First-principles data

RbNi2O4 in P21/m
functional: DFT-r2SCAN
conventional cell volume: 183.8 Å³
number of atoms in the cell: 14
volume per atom: 13.13 Å³